Simulation summary

Calculations on Ta<sub>2</sub>Si [P-3m1, #164] (under biaxial strain of -3% in the (10-10) plane) with rVV10 yield a mean atomic volume of 18 Å3/atom.

With r2SCAN meta-GGA, we obtain for BaAu<sub>2</sub>S<sub>4</sub>O<sub>16</sub> [C2/m, #12] (T = 600 K) a lattice thermal conductivity κ<sub>L</sub> in the a direction of 0.45 W m⁻¹ K⁻¹ and a c-axis phonon thermal conductivity k<sub>ph</sub> of 0.67 W m⁻¹ K⁻¹.

With SOGGA, we obtain for SnSr<sub>4</sub>Te<sub>5</sub> [R-3m, #166] a theoretical direct gap E<sub>g</sub>,dir of 1.325 eV.

With r²SCAN with spin–orbit coupling, we obtain for conduction electrons in In<sub>2</sub>Bi<sub>2</sub>Se<sub>5</sub> [P-3m1, #164] (remark: The undoped crystal's own electrons and holes change the coefficient by 10 μV/K or more up to 10²¹ per cm³ at 300 K, up to 10²¹ at 600 K and up to 10²¹ at 900 K, and the second set's often at heavier doping and lower temperature too. Those values, of which some even have their sign reversed, hang on the overlap, and on giving electrons and holes the same relaxation time. r2SCAN can close a real gap. HSE06 gives these bands no gap) a thermoelectric power at 600 K and a carrier density of 1e+18 cm⁻³ of 3 μV K⁻¹, a thermoelectric power at 600 K and a carrier density of 1e+19 cm⁻³ of 3 μV K⁻¹, a thermoelectric power at 600 K and a carrier density of 1e+20 cm⁻³ of -2 μV K⁻¹ and a thermoelectric power at 600 K and a carrier density of 1e+21 cm⁻³ of -40 μV K⁻¹.